half-Heusler HfCoSb, C replacing Sb (C_Sb) by r2SCAN with HSE06 band edges -> unpaired electrons (charge 0) 1, unpaired electrons (charge -1) 0.00
rhombohedral Rb6SnCl8 (R-3) by r2SCAN+rVV10 -> band centre from the valence band top (filled shells, Cl 3p) -1.91 eV
CaTaIr (P4/nmm) by r²SCAN -> elastic constant (C11) 182 GPa, elastic constant (C12) 81.2 GPa, elastic constant (C13) 58.2 GPa, elastic constant (C33) 92.5 GPa, elastic constant (C44) 31.3 GPa, elastic constant (C66) 47.3 GPa
monoclinic Cs2UO2Br4 (P2_1/c), mobile holes (h⁺) by r2SCAN + SOC (remark: The holes are so heavy that they may hop rather than move in bands, which the calculation assumes) -> Seebeck coefficient at 900 K (doping 1e+18 per cm³) 814 μV/K, Seebeck coefficient at 900 K (doping 1e+19 per cm³) 616 μV/K, Seebeck coefficient at 900 K (doping 1e+20 per cm³) 418 μV/K, Seebeck coefficient at 900 K (doping 1e+21 per cm³) 220 μV/K
hexagonal Y2RhAl3 (P6_3/mmc) by r²SCAN -> nearest neighbours (Rh–Al) 2.68 Å, nearest neighbours (Y–Al) 3.13 Å
C14H8Cl4N2OS (P-1) by r2SCAN+rVV10 -> electrons per atom (filled shells, N 2p) 3.5, band centre from the valence band top (filled shells, N 2p) -4.07 eV, electrons per atom (filled shells, S 3p) 2.9, band centre from the valence band top (filled shells, S 3p) -5.79 eV, electrons per atom (filled shells, Cl 3p) 5.1, band centre from the valence band top (filled shells, Cl 3p) -3.30 eV
Sn2Be2SSe3 (P3m1) by r²SCAN (remark: doubtful: the gap is so narrow that the bands may be inverted) -> mean electron effective mass 1.18 electron masses
cubic Cr3Co (Pm-3n), +1.6% strain applied along the [001] axis by mBEEF -> net magnetic moment 0.67 μB per atom
monoclinic GeSbP (Pm), T = 600 K by r2SCAN+rVV10 -> lattice thermal conductivity 4.9 W/(m K), isotopically pure lattice thermal conductivity 5.0 W/(m K), lattice thermal conductivity in 100 nm grains 3.1 W/(m K), lattice thermal diffusivity 3.1 mm²/s, isochoric heat capacity 1.59 MJ/(m³ K), heat capacity weighted anharmonic linewidth percent of frequency 1.3
orthorhombic CaLaIrGa (Amm2) by r²SCAN (remark: metallic, and in good metals electrons carry most of the heat) -> electronic thermal conductivity by Wiedemann Franz at 300 K 13 W/(m K), bulk over shear modulus 2.36, longitudinal sound speed 3.62 km/s, transverse sound speed 1.88 km/s, mean sound speed 2.11 km/s, Debye temperature 215 K, minimum lattice thermal conductivity 0.48 W/(m K)
monoclinic ordered AgI1.5Br0.5 (P2_1/m), (11-1) facet by r2SCAN+rVV10 (remark: perhaps lowered by a distortion) -> surface energy 0.17 J/m²
Ag2IrGa (Amm2) by r²SCAN -> density 12.53 g/cm³, energy above competing phases 22 meV/atom, cohesive energy 4.12 eV/atom, states at Fermi level 0.27 per eV per atom